DFT results

With the study of doping limits (r2SCAN, against HSE06's band edges), we obtain for LuCuO2 (R-3m) an E_F − E_V at the p-type doping limit of -0.20 eV.